DFT results

Nb₃Se₅ (P1) was studied in DFT-r2SCAN, where its volume equals 21.0 Å^3/atom.
LaZn₃Ga₂ (C2/m) was studied in DFT-r2SCAN, where its real relative permittivity (n² − k²) at 633 nm equals 1.3 and its absorptive part ε_2 of the complex permittivity for 633 nm light equals 29.
Within r2SCAN+rVV10, ZnN₆ (C2) (uniaxial strain ∥ [100]: +1%) is found to have a volume of 13.5 Å^3/atom.
Zr₄Pt₂In₅ (P2/m) was studied in DFT-r2SCAN, where its interband part of Im ε(ω) at a photon energy of 0.5 eV equals 63, its interband part of Im ε(ω) at a photon energy of 0.75 eV equals 44, its interband part of Im ε(ω) at a photon energy of 1 eV equals 33, its interband part of Im ε(ω) at a photon energy of 1.25 eV equals 28, its interband part of Im ε(ω) at a photon energy of 1.5 eV equals 30 and its interband part of Im ε(ω) at a photon energy of 2 eV equals 24.